According to r2SCAN+rVV10, amorphous Zr54Hf27Al19 oxide (remark: a learned potential made the glass) has an electronic dielectric constant of 4.35 and a static dielectric constant of 20.4.

According to r2SCAN+rVV10, glassy Hf₃₁.₄Nb₁.₇O₆₆.₉ (remark: a learned potential made the glass) has an electronic dielectric constant of 4.55 and a static dielectric constant of 20.3.

According to r2SCAN+rVV10, amorphous Ti85Te15 oxide (remark: a learned potential made the glass) has an electronic dielectric constant of 5.40 and a static dielectric constant of 28.8.